{"compound": "orthorhombic Ca₃GdTe₄(102) surface", "space_group": "Pmmm", "method": "r2SCAN meta-GGA", "work function φ [eV]": 2.8}